At the PBEsol level, CsBrF$_{6}$ [R$\bar{3}$m, no. 166] shows a bulk modulus of 14 GPa.
According to r2SCAN+rVV10, Y2AgAuSe4 [P-6m2] has a band centre from the valence band top (filled shells, Se 4p) of -2.30 eV.
At the HSE06 level, a pair made of interstitial nitrogen and interstitial nitrogen in monoclinic HfO$_{2}$ (remark: N_i can rearrange into a lower defect) shows a binding energy (positive if they attract) (N_i(+2) + N_i(+2) → N_i–N_i(+4)) of 0.01 eV, a binding energy (positive if they attract) (N_i(+1) + N_i(+1) → N_i–N_i(+2)) of 1.96 eV, a binding energy (positive if they attract) (N_i(0) + N_i(0) → N_i–N_i(0)) of 3.18 eV, a binding energy (positive if they attract) (N_i(-1) + N_i(0) → N_i–N_i(-1)) of 2.42 eV and a binding energy (positive if they attract) (N_i(-1) + N_i(-1) → N_i–N_i(-2)) of 1.59 eV.
According to r2SCAN+rVV10, antifluorite Rb2O [Fm-3m] has a bulk modulus of 30 GPa.
According to r2SCAN+U, a (0001)-oriented Mn$_{2}$CrSbO$_{6}$ surface [R32, no. 155] has a surface energy of 0.67 J/m².
According to PBEsol, ordered ScSi$_{0.25}$Ge$_{0.75}$ [P$\bar{1}$, no. 2] (ordered, space group P$\bar{1}$, 50% unlike pairs) has a theoretical band gap of 0.00 eV.
At the HSE06 level, Co$_{2}$In$_{3}$ [P$\bar{3}$m1, no. 164] shows a magnetic moment of 0.76 μB per atom.
According to r²SCAN, ZnIrTaO$_{6}$ [P4$_{2}$nm, no. 102] has a magnetic moment of 0.00 μB per atom.